{"formula": "monoclinic Ag3SnCl2F6", "sg": "No. 12", "xc": "HSE06", "magnitude of the largest Ag magnetic moment within atomic spheres [Bohr magnetons]": 0.37, "magnitude of the largest Cl magnetic moment within atomic spheres [Bohr magnetons]": 0.12}
{"formula": "orthorhombic RbFePaO4", "sg": "No. 74", "xc": "HSE06", "magnitude of the largest Fe magnetic moment within atomic spheres [Bohr magnetons]": 3.42}
{"formula": "HgFe2Br6Cl2", "sg": "P-3", "xc": "HSE06", "magnitude of the largest Fe magnetic moment within atomic spheres [Bohr magnetons]": 3.84, "magnitude of the largest Cl magnetic moment within atomic spheres [Bohr magnetons]": 0.20, "magnitude of the largest Br magnetic moment within atomic spheres [Bohr magnetons]": 0.11}
{"formula": "rhombohedral Sr7CaMnTi7O24", "sg": "No. 160", "xc": "HSE06", "magnitude of the largest Mn magnetic moment within atomic spheres [Bohr magnetons]": 2.60}
{"formula": "monoclinic RbK2PdF6", "sg": "No. 14", "xc": "HSE06", "magnitude of the largest Pd magnetic moment within atomic spheres [Bohr magnetons]": 0.61, "magnitude of the largest F magnetic moment within atomic spheres [Bohr magnetons]": 0.12}
{"formula": "rhombohedral Rb3KVCl6", "sg": "No. 167", "xc": "HSE06", "magnitude of the largest V magnetic moment within atomic spheres [Bohr magnetons]": 2.53}
{"formula": "monoclinic Ba6RhI3Br2", "sg": "No. 12", "xc": "HSE06", "magnitude of the largest Rh magnetic moment within atomic spheres [Bohr magnetons]": 0.30, "magnitude of the largest Ba magnetic moment within atomic spheres [Bohr magnetons]": 0.14}
{"formula": "tetragonal Sr2MnTiO6", "sg": "No. 123", "xc": "HSE06", "magnitude of the largest Mn magnetic moment within atomic spheres [Bohr magnetons]": 2.56}
{"formula": "triclinic C24H22CuN4O4", "sg": "No. 2", "xc": "HSE06", "magnitude of the largest Cu magnetic moment within atomic spheres [Bohr magnetons]": 0.74}
{"formula": "orthorhombic LiV2O5", "sg": "No. 62", "xc": "HSE06", "magnitude of the largest V magnetic moment within atomic spheres [Bohr magnetons]": 0.67}
{"formula": "α-Li3Fe2(PO4)3", "xc": "HSE06", "magnitude of the largest Fe magnetic moment within atomic spheres [Bohr magnetons]": 4.03}
{"formula": "Na2Ni2CoO6", "sg": "C2/m", "xc": "HSE06", "magnitude of the largest Co magnetic moment within atomic spheres [Bohr magnetons]": 0.94, "magnitude of the largest Ni magnetic moment within atomic spheres [Bohr magnetons]": 0.91, "magnitude of the largest O magnetic moment within atomic spheres [Bohr magnetons]": 0.12}
{"formula": "Cs2Mn(CO3)2", "sg": "R-3m", "xc": "HSE06", "magnitude of the largest Mn magnetic moment within atomic spheres [Bohr magnetons]": 4.35}
{"formula": "Cs3Nb2Br9", "sg": "P63/mmc", "xc": "HSE06", "magnitude of the largest Nb magnetic moment within atomic spheres [Bohr magnetons]": 0.60}
{"formula": "K5OsO6", "sg": "C2/m", "xc": "HSE06", "magnitude of the largest Os magnetic moment within atomic spheres [Bohr magnetons]": 0.42}
{"formula": "orthorhombic K2Mn2(P2O7)F2", "sg": "No. 60", "xc": "HSE06", "magnitude of the largest Mn magnetic moment within atomic spheres [Bohr magnetons]": 4.24}